First-principles data

We ran AMSET without the carriers' screening of phonons (r2SCAN's bands fitted to HSE06's, with spin-orbit coupling) on hexagonal Ba3Sb2P (P-62m) and found that its electron mobility at 600 K (AMSET) is 51 cm² V⁻¹ s⁻¹, its maximum n-type power factor at 600 K (AMSET) is 17.6 μW/(cm K²), its AMSET thermopower at n = 10¹⁹ cm⁻³ and T = 600 K is -331 μV/K, its ZT at optimal n-type doping (T = 600 K, assumed κL) is 0.58, its electron mobility μe at 600 K along the second-highest-mobility axis (AMSET) is 3 cm² V⁻¹ s⁻¹ and its intrinsic electron–polar-phonon scattering rate at 600 K is 129.6 per ps.